{"formula": "NaBaB11C", "sg": "Imm2", "xc": "r²SCAN+rVV10", "magnetic moment per formula unit [μB]": 0.00}
{"formula": "K3FeBrF5", "sg": "P4/m", "xc": "r²SCAN+U", "magnetic moment per formula unit [μB]": 0.00}
{"formula": "YScTe2Se2", "sg": "P-1", "xc": "DFT (r2SCAN)", "magnetic moment per formula unit [μB]": 0.00}
{"formula": "CsCl-type ThBi", "xc": "DFT (r2SCAN)", "magnetic moment per formula unit [μB]": 0.8}
{"formula": "MgCuAs", "sg": "P4/nmm", "xc": "hybrid DFT (HSE06)", "magnetic moment per formula unit [μB]": 0.00}
{"formula": "Co2Ir", "sg": "P-6m2", "xc": "DFT (PBEsol)", "remark": "not the ground state", "magnetic moment per formula unit [μB]": 3.17}
{"formula": "Cu2HgSnSeS3", "sg": "Cm", "xc": "DFT (r2SCAN)", "magnetic moment per formula unit [μB]": 0.00}
{"formula": "ferric titanate", "sg": "Cmc21", "xc": "r²SCAN+U", "magnetic moment per formula unit [μB]": 0.00}
{"formula": "La3MnGa3Ge2", "sg": "P-62m", "xc": "DFT (PBEsol)", "remark": "not the ground state", "magnetic moment per formula unit [μB]": 2.68}
{"formula": "RbMn2PTe", "sg": "I4mm", "xc": "DFT (PBEsol)", "magnetic moment per formula unit [μB]": 0.00}
{"formula": "YAgSe2", "sg": "P3m1", "xc": "hybrid DFT (HSE06)", "magnetic moment per formula unit [μB]": 0.00}
{"formula": "ScTi10As12", "sg": "R3m", "xc": "DFT (r2SCAN)", "magnetic moment per formula unit [μB]": 0.00}
{"formula": "Cr2Co3H6", "sg": "C2/m", "xc": "DFT (r2SCAN)", "magnetic moment per formula unit [μB]": 0.00}
{"formula": "Ir2Co8NiRh", "sg": "C2", "xc": "DFT (r2SCAN)", "remark": "another spin order may be lower", "magnetic moment per formula unit [μB]": 17.35}
{"formula": "BaZnW2Te6", "sg": "C2/m", "xc": "DFT (r2SCAN)", "magnetic moment per formula unit [μB]": 0.00}
{"formula": "iron(II) thiocyanate", "sg": "C2/m", "xc": "r²SCAN+rVV10", "magnetic moment per formula unit [μB]": 0.00}
{"formula": "Co6Ga2Al", "sg": "C2/m", "xc": "hybrid DFT (HSE06)", "remark": "another spin order may be lower", "magnetic moment per formula unit [μB]": 9.86}
{"formula": "CuAuAl4", "sg": "I41/amd", "xc": "DFT (r2SCAN)", "magnetic moment per formula unit [μB]": 0.00}
{"formula": "RhCo8", "sg": "I4/mmm", "xc": "v2-sregTM", "magnetic moment per formula unit [μB]": 14.68}
{"formula": "Li2CaSiO4", "sg": "Pmn21", "xc": "r²SCAN+rVV10", "magnetic moment per formula unit [μB]": 0.00}
{"formula": "Rh2NiAl", "sg": "Fm-3m", "xc": "DFT (PBEsol)", "magnetic moment per formula unit [μB]": 1.71}
{"formula": "monoclinic erbium niobate", "xc": "DFT (r2SCAN)", "remark": "4f moments left out", "magnetic moment per formula unit [μB]": 0.00}
{"formula": "Na2CdSbS4", "sg": "P2", "xc": "DFT (r2SCAN)", "magnetic moment per formula unit [μB]": 0.00}
{"formula": "BiBeRuO5", "sg": "P-1", "xc": "DFT (r2SCAN)", "magnetic moment per formula unit [μB]": 0.00}